Calculated properties

formula, space group, theory, result
CrN4Pu2Sr, Cmcm, r2SCAN, E_above_hull 70 meV/atom; cohesive energy per atom 5.09 eV atom⁻¹; electronic density of states at the Fermi level N(EF) 0.39 per eV per atom; Sommerfeld parameter γ from the bare DOS at EF 7.28 mJ/(mol K²); density 9.29 g/cc; E_form (SOC) -1.249 eV atom⁻¹
NiSe6Zr2, C2/m, r²SCAN+rVV10, E_above_hull 144 meV/atom; cohesive energy per atom 4.70 eV atom⁻¹; electronic density of states at the Fermi level N(EF) 0.43 per eV per atom; Sommerfeld parameter γ from the bare DOS at EF 9.09 mJ/(mol K²); density 5.67 g/cc
As2La3N4Ta2, I4/mmm, r2SCAN, E_above_hull 95 meV/atom; cohesive energy per atom 6.29 eV atom⁻¹; electronic density of states at the Fermi level N(EF) 0.13 per eV per atom; Sommerfeld parameter γ from the bare DOS at EF 3.4 mJ/(mol K²); density 8.34 g/cc; E_form (SOC) -1.512 eV atom⁻¹
Al2CaLaPd4, P-6m2, r2SCAN, E_above_hull 30 meV/atom; cohesive energy per atom 4.55 eV atom⁻¹; electronic density of states at the Fermi level N(EF) 0.50 per eV per atom; Sommerfeld parameter γ from the bare DOS at EF 9.44 mJ/(mol K²); density 6.78 g/cc
MnSi2Zr2, C2/m, r2SCAN, E_above_hull 45 meV/atom; cohesive energy per atom 5.60 eV atom⁻¹; electronic density of states at the Fermi level N(EF) 0.39 per eV per atom; Sommerfeld parameter γ from the bare DOS at EF 4.60 mJ/(mol K²); density 5.80 g/cc
AgLa2Ru, Amm2, r2SCAN, E_above_hull 31 meV/atom; cohesive energy per atom 4.52 eV atom⁻¹; electronic density of states at the Fermi level N(EF) 0.49 per eV per atom; Sommerfeld parameter γ from the bare DOS at EF 4.64 mJ/(mol K²); density 7.68 g/cc
BaCe2Se3, P-3m1, r²SCAN+rVV10, E_above_hull 21 meV/atom; cohesive energy per atom 5.37 eV atom⁻¹; electronic density of states at the Fermi level N(EF) 0.64 per eV per atom; Sommerfeld parameter γ from the bare DOS at EF 9.06 mJ/(mol K²); density 6.12 g/cc
CrNiTe4, C2/m, r²SCAN+rVV10, E_above_hull 37 meV/atom; cohesive energy per atom 3.39 eV atom⁻¹; electronic density of states at the Fermi level N(EF) 0.37 per eV per atom; Sommerfeld parameter γ from the bare DOS at EF 5.22 mJ/(mol K²); density 6.93 g/cc; E_form (SOC) -0.281 eV atom⁻¹
La3Au4Si4, Immm, r2SCAN, E_above_hull 0.0 meV/atom; cohesive energy per atom 4.86 eV atom⁻¹; electronic density of states at the Fermi level N(EF) 0.36 per eV per atom; Sommerfeld parameter γ from the bare DOS at EF 9.2 mJ/(mol K²); density 9.20 g/cc; E_form (SOC) -0.874 eV atom⁻¹
Al7Ni5Sc, Imm2, r2SCAN, E_above_hull 60 meV/atom; cohesive energy per atom 4.64 eV atom⁻¹; electronic density of states at the Fermi level N(EF) 0.35 per eV per atom; Sommerfeld parameter γ from the bare DOS at EF 10.8 mJ/(mol K²); density 5.04 g/cc
Ni14IrCu, Amm2, r2SCAN, E_above_hull 36 meV/atom; cohesive energy per atom 4.73 eV atom⁻¹; electronic density of states at the Fermi level N(EF) 1.16 per eV per atom; Sommerfeld parameter γ from the bare DOS at EF 43.7 mJ/(mol K²); density 10.26 g/cc; E_form (SOC) 0.031 eV atom⁻¹
VMoNi4, C2/m, r2SCAN, E_above_hull 21 meV/atom; cohesive energy per atom 4.96 eV atom⁻¹; electronic density of states at the Fermi level N(EF) 0.70 per eV per atom; Sommerfeld parameter γ from the bare DOS at EF 9.84 mJ/(mol K²); density 9.14 g/cc
LaNiScS3, P21/m, r2SCAN, E_above_hull 83 meV/atom; cohesive energy per atom 5.49 eV atom⁻¹; electronic density of states at the Fermi level N(EF) 0.18 per eV per atom; Sommerfeld parameter γ from the bare DOS at EF 2.46 mJ/(mol K²); density 4.74 g/cc
Tl2SeF, P4/nmm, r²SCAN+rVV10, E_above_hull 63 meV/atom; cohesive energy per atom 3.14 eV atom⁻¹; electronic density of states at the Fermi level N(EF) 0.15 per eV per atom; Sommerfeld parameter γ from the bare DOS at EF 1.44 mJ/(mol K²); density 8.02 g/cc; E_form (SOC) -1.007 eV atom⁻¹
AlLa2Pd6, R-3m, r2SCAN, E_above_hull 0.0 meV/atom; cohesive energy per atom 4.90 eV atom⁻¹; electronic density of states at the Fermi level N(EF) 0.36 per eV per atom; Sommerfeld parameter γ from the bare DOS at EF 7.56 mJ/(mol K²); density 9.12 g/cc
Y2Pt2Cu, Immm, r2SCAN, E_above_hull 61 meV/atom; cohesive energy per atom 5.72 eV atom⁻¹; electronic density of states at the Fermi level N(EF) 0.45 per eV per atom; Sommerfeld parameter γ from the bare DOS at EF 5.35 mJ/(mol K²); density 10.45 g/cc; E_form (SOC) -1.007 eV atom⁻¹
Ag3Al3Zn2, P-1, r2SCAN, E_above_hull 51 meV/atom; cohesive energy per atom 2.78 eV atom⁻¹; electronic density of states at the Fermi level N(EF) 0.25 per eV per atom; Sommerfeld parameter γ from the bare DOS at EF 4.80 mJ/(mol K²); density 6.98 g/cc
Ni5PtRh6, Cmmm, r2SCAN, E_above_hull 54 meV/atom; cohesive energy per atom 5.11 eV atom⁻¹; electronic density of states at the Fermi level N(EF) 1.12 per eV per atom; Sommerfeld parameter γ from the bare DOS at EF 31.7 mJ/(mol K²); density 11.93 g/cc; E_form (SOC) 0.022 eV atom⁻¹
CuLaNiZn2, Imm2, r2SCAN, E_above_hull 88 meV/atom; cohesive energy per atom 3.33 eV atom⁻¹; electronic density of states at the Fermi level N(EF) 0.49 per eV per atom; Sommerfeld parameter γ from the bare DOS at EF 5.75 mJ/(mol K²); density 7.41 g/cc
ScInO, R-3m, r2SCAN, E_above_hull 102 meV/atom; cohesive energy per atom 5.31 eV atom⁻¹; electronic density of states at the Fermi level N(EF) 0.44 per eV per atom; Sommerfeld parameter γ from the bare DOS at EF 3.09 mJ/(mol K²); density 5.52 g/cc
Ba2In2Sn3, C2/m, r2SCAN, E_above_hull 77 meV/atom; cohesive energy per atom 3.22 eV atom⁻¹; electronic density of states at the Fermi level N(EF) 0.39 per eV per atom; Sommerfeld parameter γ from the bare DOS at EF 6.44 mJ/(mol K²); density 6.28 g/cc; E_form (SOC) -0.556 eV atom⁻¹
BBa2InPd6, R-3m, r2SCAN, E_above_hull 39 meV/atom; cohesive energy per atom 4.29 eV atom⁻¹; electronic density of states at the Fermi level N(EF) 0.41 per eV per atom; Sommerfeld parameter γ from the bare DOS at EF 9.7 mJ/(mol K²); density 8.38 g/cc
CGa2Ru2Sr2, C2/m, r2SCAN, E_above_hull 0.0 meV/atom; cohesive energy per atom 4.58 eV atom⁻¹; electronic density of states at the Fermi level N(EF) 0.61 per eV per atom; Sommerfeld parameter γ from the bare DOS at EF 10.08 mJ/(mol K²); density 6.04 g/cc
As4Ni3PdTi2Zr, Pm, r2SCAN, E_above_hull 36 meV/atom; cohesive energy per atom 4.83 eV atom⁻¹; electronic density of states at the Fermi level N(EF) 0.21 per eV per atom; Sommerfeld parameter γ from the bare DOS at EF 5.4 mJ/(mol K²); density 7.43 g/cc
HfPd6Zr5, C2/m, r2SCAN, E_above_hull 52 meV/atom; cohesive energy per atom 5.58 eV atom⁻¹; electronic density of states at the Fermi level N(EF) 0.69 per eV per atom; Sommerfeld parameter γ from the bare DOS at EF 19.6 mJ/(mol K²); density 9.52 g/cc; E_form (SOC) -0.629 eV atom⁻¹
As2BiPd4Sr, P4/mmm, r2SCAN, E_above_hull 90 meV/atom; cohesive energy per atom 3.85 eV atom⁻¹; electronic density of states at the Fermi level N(EF) 0.43 per eV per atom; Sommerfeld parameter γ from the bare DOS at EF 8.08 mJ/(mol K²); density 8.85 g/cc; E_form (SOC) -0.549 eV atom⁻¹
TiPtCuAl, F-43m, r2SCAN, E_above_hull 0.0 meV/atom; cohesive energy per atom 5.23 eV atom⁻¹; electronic density of states at the Fermi level N(EF) 0.33 per eV per atom; Sommerfeld parameter γ from the bare DOS at EF 3.08 mJ/(mol K²); density 9.70 g/cc; E_form (SOC) -0.767 eV atom⁻¹
GaPtZr4, I422, r2SCAN, E_above_hull 24 meV/atom; cohesive energy per atom 5.87 eV atom⁻¹; electronic density of states at the Fermi level N(EF) 0.90 per eV per atom; Sommerfeld parameter γ from the bare DOS at EF 12.78 mJ/(mol K²); density 8.60 g/cc; E_form (SOC) -0.657 eV atom⁻¹
scandium monogermanide (ScGe), Cmcm, r2SCAN, E_above_hull 39 meV/atom; cohesive energy per atom 4.81 eV atom⁻¹; electronic density of states at the Fermi level N(EF) 0.53 per eV per atom; Sommerfeld parameter γ from the bare DOS at EF 2.48 mJ/(mol K²); density 5.10 g/cc
BiCaSr, P4/nmm, r²SCAN+rVV10, E_above_hull 66 meV/atom; cohesive energy per atom 3.17 eV atom⁻¹; electronic density of states at the Fermi level N(EF) 0.12 per eV per atom; Sommerfeld parameter γ from the bare DOS at EF 0.87 mJ/(mol K²); density 5.26 g/cc; E_form (SOC) -0.915 eV atom⁻¹
Zr2NbCu, P4/mmm, r2SCAN, E_above_hull 90 meV/atom; cohesive energy per atom 5.43 eV atom⁻¹; electronic density of states at the Fermi level N(EF) 1.02 per eV per atom; Sommerfeld parameter γ from the bare DOS at EF 9.64 mJ/(mol K²); density 7.50 g/cc
Pd7GeSb2, I4/mmm, r2SCAN, E_above_hull 93 meV/atom; cohesive energy per atom 4.14 eV atom⁻¹; electronic density of states at the Fermi level N(EF) 0.23 per eV per atom; Sommerfeld parameter γ from the bare DOS at EF 5.4 mJ/(mol K²); density 10.12 g/cc; E_form (SOC) -0.371 eV atom⁻¹